Calculated properties

| compound | space group | functional | lowest ω_opt(Γ) (r2SCAN+U, < 0 if imaginary) [cm-1] | max. phonon frequency at q = 0 (r2SCAN+U, without NAC) [cm-1] | lowest vibrational frequency among modes that double the unit cell (r2SCAN with Hubbard U, negative for an unstable mode) [cm-1] | largest imaginary phonon frequency (r2SCAN+U, reported as negative, 0 if none) [cm-1] | highest r2SCAN+U phonon frequency [cm-1] |
|---|---|---|---|---|---|---|---|
| Ni₇FeO₈ | Fm3̄m, cubic | harmonic phonons (r²SCAN+U, with PBEsol+U's Born charges) | -365 | 564 | -452 | -452 | 573 |